DFT results

nickel(II) oxide (NiO) (space group P4/nmm, no. 129) by vdW-DF-C09 -> unit cell volume (Z = 2) 38.41 Å³